First-principles data

Compound & Space group & Theory & Bulk elastic modulus [GPa] \\
\hline
AgCaSr₂ & Pnma, no. 62 & r2SCAN & 19 \\
C7H4N2O2Se & P21 & r2SCAN+rVV10 & 15 \\
Zn₅Be₃S₈ & P3m1, no. 156 & PET-OMat-S (machine-learned potential) & 75 \\
Mn₂RaAs₂ & I4/mmm, no. 139 & r2SCAN & 49 \\
CuSe₃Br & Pmna, no. 53 & PBE+D3, Reuss's bound, as under hydrostatic pressure & 18 \\
Ga₃Ru₄Ti & I4/mmm, no. 139 & r2SCAN & 230 \\
MoFeLiO₄Cl & P2₁/m, no. 11 & r2SCAN+U & 58 \\
SiBPN₄ & R3, no. 146 & r2SCAN & 222 \\
InFeZn₃O₆ & R3m, no. 160 & r2SCAN+U & 164 \\
PbSr₄S₅ & I4/mmm, no. 139 & PET-MAD-S 1.6 (machine-learned potential) & 54 \\
Sn₃HfO₈ & Pmmm, no. 47 & r2SCAN & 212 \\
TiGaBa₂S₅ & Cmc2₁, no. 36 & r2SCAN+rVV10 & 50 \\
ZnMgGe & P4/nmm, no. 129 & PBEsol & 66 \\
ZrCa₆Se₈ & Fm3̄m, no. 225 & r2SCAN+rVV10 & 48 \\
C₂H₃AgN₄ & C2/c, no. 15 & r2SCAN+rVV10 & 36 \\
Y₂Te₂S & Ibam, no. 72 & r2SCAN+rVV10 & 60 \\